DFT results

When CuLiO in I4/mmm, #139 is calculated with r2SCAN, the density is 4.26 g/cc and the cohesive energy is 4.07 eV atom⁻¹.
We ran PBEsol on AlGa₂AsSb₂ in P3m1, #156 (+1.5% uniaxial strain parallel to [0001]) and found that its lowest ω_opt(Γ) (< 0 if imaginary) is 43.70 cm⁻¹.